Calculated properties

compound  space group  method  remark  energy of mixing from Sr5Ta4O15 and Sr5Sb4O15 in the P-3m1 structure [meV/atom]
trigonal Sr5Ta2Sb2O15  P3m1  hybrid DFT (HSE06)  doubtful: the cell and its end members may not have kept one structure  -13.46